DFT results

Cs2TiBr6 (space group Fm-3m) by MS-PBEl → volume of the unit cell (36 atoms) 1455 Å³
MnFeNi2 (space group Pmmm, No. 47) by GGA-PBE → volume of the conventional unit cell 47.40 Å³, number of atoms in the cell 4
In2O3 (space group P31c, No. 159) by r²SCAN → unit-cell volume 272.6 Å³, number of atoms in the cell 20
Ga2GeSiO7 (space group Cm, No. 8) by SevenNet-l3i5 (machine-learned potential) → unit cell volume (Z = 2) 251.5 Å³
Hf5Ti4 (space group P6_3/mcm, No. 193) by r²SCAN → unit cell volume 359.8 Å³, number of formula units Z 2
rock salt LaSe (space group Fm-3m, No. 225) by GGA-PBE → unit cell volume (8 atoms) 227.6 Å³
Bi3(TeO6)(BO3) (space group P6_3, No. 173) by r²SCAN → volume of the conventional unit cell (Z = 2) 393.4 Å³
LaRuMnSi2 (space group F222) by MACE-MPA-0 (machine-learned potential) → cell volume V (60 atoms) 1072 Å³, volume per atom 17.86 Å³